{"formula": "V2Zr", "sg": "P63/mmc", "xc": "DFT (r2SCAN)", "net magnetic moment [μB/atom]": 0.3}